## RhPt2Cu (space group I4/mmm)
r2SCAN meta-GGA results
colour CIELAB (L*): 89
colour CIELAB (a*): 0.00
colour CIELAB (b*): 3
colour CIELAB (C*): 3

## Ba3Ag2In9 (space group Immm)
r2SCAN meta-GGA results
colour CIELAB (L*): 83
colour CIELAB (a*): 0.00
colour CIELAB (b*): 1
colour CIELAB (C*): 1